Computed values

Task: estimate the r²SCAN result for P$_\text{i}$ in Ba$_{2}$Hf$_{3}$O$_{8}$ (barium hafnium oxide) [C2/m].
Answer: P binding energy (one added atom) -2.99 eV, excess volume of the cell with one added P atom over the pristine cell 15.9 Å³ and change in the cell's net magnetic moment due to a single phosphorus interstitial 1 μB